| Compound | Symmetry | Functional | Magnetic moment [μB per formula unit] |
|---|---|---|---|
| C38-type MnAlGe | - | r2SCAN meta-GGA | 2.21 |
| Ti₅Mn₂Ga | I4/mmm | r2SCAN meta-GGA | 3.62 |
| InSnSbO6 | P312 | r2SCAN meta-GGA | 0.00 |
| Zn₃Al | Pm3̄m | r2SCAN meta-GGA | 0.00 |